Formula & Symmetry & Theory & Result \\
\hline
Sc5CN4 & I4/m & r²SCAN & unit cell volume 233.0 Å³; number of formula units Z 2 \\
Tb5Tl3 & I4/mcm & r²SCAN & unit-cell volume 930.9 Å³; number of atoms in the cell 32 \\
FeUO4 (iron monouranate) & I41/amd, no. 141 & r2SCAN+U & unit-cell volume 318.7 Å³; number of atoms in the cell 24 \\
Cu11Al9 & P2/m, no. 10 & r²SCAN & volume of the unit cell (20 atoms) 270.4 Å³; volume per atom 13.52 Å³ \\